Simulation summary

| compound | symmetry | case | functional | refractive index n at 248 nm from the HSE06 band structure | Δn at 248 nm (HSE06 bands) |
|---|---|---|---|---|---|
| MoInBaKO6 | F-43m, cubic | wavelength: 248 | DFT-HSE06 | 2.68 | 0.000 |